{"compound": "SbF3", "space_group": "R-3", "method": "r²SCAN+rVV10", "total magnetic moment [μB per formula unit]": 0.00}
{"compound": "Bi3Co4Mn3Ru2", "space_group": "Imm2, no. 44", "method": "r²SCAN", "remark": "another spin order may be lower", "magnetic moment [μB per formula unit]": 16.23}
{"compound": "CsH5Sr2", "space_group": "I4/mcm, no. 140", "method": "r²SCAN", "magnetic moment [μB per formula unit]": 0.00}
{"compound": "MnPd12Zr3", "space_group": "P4/mmm, no. 123", "method": "r²SCAN", "remark": "the magnetic order is undecided", "magnetic moment [μB per formula unit]": 0.00}
{"compound": "PtCo5Al6", "space_group": "Cmmm", "method": "GAM", "magnetic moment [μB per formula unit]": 1.90}
{"compound": "RbLa3In2Te3", "space_group": "P3m1", "method": "r²SCAN+rVV10", "total spin moment [μB/formula unit]": 0.00}
{"compound": "O3PbTi", "space_group": "Amm2, no. 38", "method": "r²SCAN", "net magnetic moment per f.u. [μ_B]": 0.00}
{"compound": "Au2MgS4Si", "space_group": "I-42m, no. 121", "method": "r²SCAN+rVV10", "magnetic moment [μB/formula unit]": 0.00}